First-principles data

DFT (LDA) gives Mo2NbSe2Te4 in P3m1 a calculated energy gap of 0.00 eV.
r2SCAN+rVV10 with HSE06 band edges gives an antifluorite Li2O(111)/cubic SrMnO3(111) heterostructure a VBO (film − the substrate) of 0.809 eV and a CBO (film − the substrate) of 5.53 eV.
DFT-r2SCAN gives intermetallic Mn4Fe2Ga3 in P-3m1 a R(450 nm) of 46 %, a R(550 nm) of 49 %, a R(633 nm) of 52 % and a R(650 nm) of 53 %.
r2SCAN+rVV10 shifted to the HSE06 gap gives the silver hafnium bromide Ag2HfBr6 in R-3 a direct absorption onset at α = 1 μm⁻¹ of 3.75 eV, a calculated E_onset − Eg of 0.14 eV, a direct absorption onset at α = 10 μm⁻¹ of 3.86 eV, a linear absorption coefficient (direct transitions, 589 nm) of 0.00 per μm and an ideal solar cell efficiency for a 0.5 μm thick absorber with direct absorption only of 0.4 %.
r2SCAN+rVV10 predicts that F-43m AlAs(100) on Fm-3m NiO(100) has a W_sep of 1.47 J m⁻², a shortest interatomic distance across the interface of 1.80 Å and a dipole potential step across the interface of 1.54 eV.
DFT-r2SCAN gives CuH4P2O6 in P21/c a calculated minimum direct band gap of 1.79 eV.
DFT-r2SCAN gives IrPt2 in P63/mmc a cell volume per atom of 14.9 Å³ per atom.
DFT-HSE06 gives the Zn(Ga)–Be(Ga) complex in zincblende gallium monoarsenide a pairing energy for Be(Ga)^- + Zn(Ga)^- -> (Be(Ga)–Zn(Ga))^2- (positive if bound) of -0.29 eV.
r2SCAN+U predicts that FeO24P6Sb3 in R3 has an elastic stiffness constant C15 of -1.2 GPa.
HSE06+SOC predicts that ordered CdTe0.25Se0.25S0.5 in I-42m has an intrinsic a-axis conductivity per unit relaxation time (σa/τ) at T = 900 K of 0.00055 ×10¹⁸ per Ω m s and an intrinsic c-axis conductivity normalised by the relaxation time τ at 900 K of 0.00054 ×10¹⁸ per Ω m s.
RPA@r2SCAN gives cadmium monoxide in Fm-3m an E − EWZ of -60.09 meV per atom.
DFT-r2SCAN gives intermetallic V6MoIr in Amm2 a ratio of absorption cross-section to particle volume for a small sphere suspended in water at wavelengths of 400 to 700 nm of 9.8 μm²/μm³ and a ratio of absorption cross-section to particle volume for a small sphere suspended in water at wavelengths of 700 to 1350 nm of 3.4 μm²/μm³.
DFT-r2SCAN gives intermetallic CaAu6Sn2 in P4/mmm an Au 5d orbital occupancy per atom of 9.7, a DOS-weighted average of E − EF over occupied Au 5d states of -4.54 eV, a Sn 5s orbital occupancy per atom of 1.5, a DOS-weighted average of E − EF over occupied Sn 5s states of -8.21 eV, a Sn 5p orbital occupancy per atom of 3.2 and a DOS-weighted average of E − EF over occupied Sn 5p states of -3.61 eV.
DFT-r2SCAN gives intermetallic TiNb2 in C2/m an average partial charge on titanium by Bader partitioning of 0.81 e and an average partial charge on niobium by Bader partitioning of -0.41 e.
DFT-r2SCAN predicts that alpha-GeO8P2Sr has a maximum phonon wavenumber of 1231 cm^-1, a highest longitudinal-optic mode frequency at the Brillouin zone centre of 1231 cm^-1, an average phonon frequency of 499 cm^-1, a TD derived from the average phonon frequency of 958 K, a maximum phonon gap of 223 cm^-1 and an energy of zero-point lattice vibrations of 92.8 meV per atom.
r2SCAN+rVV10 gives Sb3Te8V in R-3m a density of states N(E) averaged over approximately EF ± 0.4 eV of 0.532 states/eV per atom, a spin polarization ratio near the Fermi energy of 5.97 % and a largest on-site spin moment of 1.850 Bohr magnetons.
DFT-r2SCAN predicts that intermetallic Zr2Ni2Zn in Immm has a ħω_p (intraband, unscreened) of 4.01 eV, a lowest unscreened intraband plasma energy over electric-field directions of 3.07 eV, a ħω of the lowest plasmon of 15.02 eV, a LSPR quality factor −ε′/ε″ (λ = 633 nm) of 0.19, an opaque-surface solar absorptance α_sol of 39 % and a fraction of daylight transmitted by a 10-nm-thick film of 24 %.
DFT-r2SCAN gives Ba5Nb2O9(O2) in C2/c a Vzz(Nb) of -2.77 ×10²¹ V/m², an EFG asymmetry parameter η at the Nb site of 0.57, a magnitude of e²qQ/h at the Nb site of 21.4 MHz and a highest NQR transition frequency for Nb of 3.47 MHz.
DFT-r2SCAN gives the calcium zirconium tin nitride Ca3Zr2SnN6 in C2/m a valence-band hole effective mass at an angle of 14° to a of 0.81 mₑ, a b-axis hole mass mh,b of 0.88 mₑ and a hole effective mass at 14° from the c* axis of 1.2 mₑ.
r2SCAN+rVV10 predicts that C6H9ClN2O2 in C2/c has a N 2p orbital occupancy per atom of 3.4, a nitrogen 2p band centre (filled states only, valence band top at zero) of -5.12 eV, a Cl 3p orbital occupancy per atom of 5.6 and a chlorine 3p band centre (filled states only, valence band top at zero) of -0.86 eV.
DFT-PBEsol predicts that cubic aluminium antimonide has a directionally averaged lattice thermal conductivity κL at room temperature of 41.41 W/(m·K) and an average κL at room temperature (isotopically pure) of 42.34 W/(m·K). When it is measured, the thermal conductivity is 0.57 W/(cm K) (300 K, lattice part).
r2SCAN+rVV10 predicts that cubic V3Ge(110) on top of half-Heusler LiZnN(110) (remark: this method failed a lab check: work of separation) has a W_sep of 3.91 J m⁻².
r2SCAN+rVV10 gives ZnAl4S7 in Pmn21 a Zn 3d orbital occupancy per atom of 10, a zinc 3d band centre (filled states only, valence band top at zero) of -6.60 eV, an Al 3p orbital occupancy per atom of 1.6, a S 3p orbital occupancy per atom of 4.8 and a sulfur 3p band centre (filled states only, valence band top at zero) of -2.38 eV.
r2SCAN+U shifted to the HSE06 gap predicts that the rubidium thallium uranium iodide RbTl2UI6 in R3 has a n(0) of 1.96, an electronic part of the relative permittivity (εel) of 3.86, an index of refraction n for 589 nm light of 2.05, a long-wavelength refractive-index anisotropy of 0.017, a birefringence (λ = 589 nm) of 0.020 and an Abbe number of 13.